DFT results

Calculations on rhombohedral Na3Dy3SnSe8 (sodium dysprosium tin selenide) (No. 166) with r²SCAN+rVV10 shifted to the HSE06 gap yield an index of refraction at 589 nm for light polarized perpendicular to the c-axis of 2.85 and a refractive index along the c axis at 589 nm of 2.45.
With r²SCAN shifted to the HSE06 gap, we obtain for monoclinic BiScGeO5 (No. 15) a principal refractive index at 589 nm (8° from a) of 2.14, a real part of the refractive index for E ∥ b at 589 nm of 2.18 and a refractive index at 589 nm for light polarized nearly perpendicular to the ab plane of 2.18.
With r²SCAN+U shifted to the HSE06 gap, we obtain for Cu2CoSeO6 (P-1) a RI at 589 nm (vibration direction 37° from b) of 2.89, a refractive index at 589 nm for light polarized nearly perpendicular to the ab plane of 3.29 and a principal refractive index at 589 nm (40° from a) of 3.41.
With r²SCAN+rVV10 shifted to the HSE06 gap, we obtain for monoclinic Rb3Ho2SbTe6 (No. 12) an index of refraction at 589 nm for light polarized perpendicular to the ab-plane of 2.88, a real part of the refractive index for E ∥ b at 589 nm of 3.43 and a refractive index n along [100] at λ = 589 nm of 3.43.
Calculations on triclinic C20H12N2O4Pb (No. 2) with r²SCAN+rVV10 shifted to the HSE06 gap yield a RI at 589 nm (vibration direction 47° from b) of 1.74, a n at 589 nm along the indicatrix axis 43° from the crystallographic c axis of 1.89 and a principal refractive index at 589 nm (38° from a) of 2.16.
With r²SCAN shifted to the HSE06 gap, we obtain for monoclinic K6U5O15(AsO4)2 (No. 14) a refractive index along the c axis at 589 nm of 1.83, a real part of the refractive index for E ∥ b at 589 nm of 1.88 and an index of refraction for 589 nm light polarized perpendicular to the bc-plane of 1.89.
Calculations on tetragonal Rb2NbI5Br (No. 107) with r²SCAN+rVV10 shifted to the HSE06 gap yield an index of refraction at 589 nm for light polarized perpendicular to the c-axis of 2.42 and a refractive index along the c axis at 589 nm of 2.95.
With r²SCAN shifted to the HSE06 gap, we obtain for monoclinic CaNp4O12 (calcium neptunium oxide) (No. 12) a principal refractive index at 589 nm (56° from a) of 2.18, a real part of the refractive index for E ∥ b at 589 nm of 2.27 and a n at 589 nm along the indicatrix axis 13° from the crystallographic c axis of 2.37.
With r²SCAN+rVV10 shifted to the HSE06 gap, we obtain for Ag2ZnSiTe4 (I-42m) an index of refraction at 589 nm for light polarized perpendicular to the c-axis of 2.98 and a refractive index along the c axis at 589 nm of 3.60.
With r²SCAN shifted to the HSE06 gap, we obtain for K2Ba(CO3)2 (R-3m) an index of refraction at 589 nm for light polarized perpendicular to the c-axis of 1.62 and a refractive index along the c axis at 589 nm of 1.50.
With r²SCAN shifted to the HSE06 gap, we obtain for hexagonal Cs2HgF6 (cesium mercury fluoride) (No. 186) an index of refraction at 589 nm for light polarized perpendicular to the c-axis of 1.85 and a refractive index along the c axis at 589 nm of 1.80.
With r²SCAN shifted to the HSE06 gap, we obtain for trigonal Sr3ZnTa2O9 (strontium zinc tantalate) (No. 164) an index of refraction at 589 nm for light polarized perpendicular to the c-axis of 2.04 and a refractive index along the c axis at 589 nm of 2.03.
Calculations on trigonal NaPbVF6 (sodium lead vanadium fluoride) (No. 163) with r²SCAN+U shifted to the HSE06 gap yield an index of refraction at 589 nm for light polarized perpendicular to the c-axis of 1.58 and a refractive index along the c axis at 589 nm of 1.57.
Calculations on K2Mo2O5(C2O4)2·2H2O (P21/c) with r²SCAN+U+rVV10 shifted to the HSE06 gap yield a n at 589 nm along the indicatrix axis 38° from the crystallographic c axis of 1.69, a real part of the refractive index for E ∥ b at 589 nm of 1.82 and a principal refractive index at 589 nm (42° from a) of 1.90.
With r²SCAN shifted to the HSE06 gap, we obtain for tetragonal Sr2LaCu3O6 (strontium lanthanum copper oxide) (No. 123) an index of refraction at 589 nm for light polarized perpendicular to the c-axis of 2.46 and a refractive index along the c axis at 589 nm of 2.07.
Calculations on monoclinic Sr3In2N4 (strontium indium nitride) (No. 15) with r²SCAN shifted to the HSE06 gap yield a principal refractive index at 589 nm (36° from a) of 2.68, a n at 589 nm along the indicatrix axis 37° from the crystallographic c axis of 2.81 and a real part of the refractive index for E ∥ b at 589 nm of 2.84.
Calculations on rhombohedral YZnAsO (No. 166) with r²SCAN shifted to the HSE06 gap yield an index of refraction at 589 nm for light polarized perpendicular to the c-axis of 3.14 and a refractive index along the c axis at 589 nm of 3.20.
With r²SCAN shifted to the HSE06 gap, we obtain for X1 phase yttrium oxyorthosilicate a principal refractive index at 589 nm (28° from a) of 1.83, a real part of the refractive index for E ∥ b at 589 nm of 1.84 and a n at 589 nm along the indicatrix axis 44° from the crystallographic c axis of 1.85. In experiments on Y2SiO5 (monoclinic C, C2/c), the refractive index is 1.8 (single crystal).
With r²SCAN shifted to the HSE06 gap, we obtain for monoclinic Cm3Re2O10 (No. 12) a principal refractive index at 589 nm (29° from a) of 2.26, a RI at 589 nm (vibration direction 26° from b) of 2.37 and a n at 589 nm along the indicatrix axis 42° from the crystallographic c axis of 2.74.
Calculations on tetragonal LiInO2 (lithium indate) (No. 141) with r²SCAN shifted to the HSE06 gap yield an index of refraction at 589 nm for light polarized perpendicular to the c-axis of 1.95 and a refractive index along the c axis at 589 nm of 1.98.
Calculations on monoclinic RbTlBeBr4 (rubidium thallium beryllium bromide) (No. 11) with r²SCAN shifted to the HSE06 gap + spin-orbit coupling yield an index of refraction for 589 nm light polarized perpendicular to the bc-plane of 1.91, a real part of the refractive index for E ∥ b at 589 nm of 1.94 and a refractive index along the c axis at 589 nm of 1.94.
Calculations on triclinic C12H22N4 (No. 2) with r²SCAN+rVV10 shifted to the HSE06 gap yield a n at 589 nm along the indicatrix axis 30° from the crystallographic c axis of 1.61, a RI at 589 nm (vibration direction 6° from b) of 1.68 and a principal refractive index at 589 nm (44° from a) of 1.91.
With r²SCAN+U shifted to the HSE06 gap, we obtain for monoclinic NaZr2VF11 (sodium zirconium vanadium fluoride) (No. 12) a refractive index along the c axis at 589 nm of 1.50, a real part of the refractive index for E ∥ b at 589 nm of 1.54 and an index of refraction for 589 nm light polarized perpendicular to the bc-plane of 1.60.
Calculations on YbBr2 (Pbca) with r²SCAN+rVV10 shifted to the HSE06 gap yield a refractive index n along [100] at λ = 589 nm of 1.97, a real part of the refractive index for E ∥ b at 589 nm of 1.97 and a refractive index along the c axis at 589 nm of 1.99.